mercury tin sulfide (Hg2SnS4) (space group I-4, No. 82)
functional: r²SCAN
magnetic moment per formula unit: 0.00 μB

BeCo3O4 (space group I-42m)
functional: PBEsol
remark: not the ground state; doubtful
net magnetic moment: 6.88 μB per formula unit

Ra3BiBO3 (space group P63/mmc)
functional: r2SCAN+rVV10
magnetic moment per formula unit: 0.00 μB

V2MoO7 (space group P21/c)
functional: r2SCAN+U+rVV10
net magnetic moment: 0.00 μB per formula unit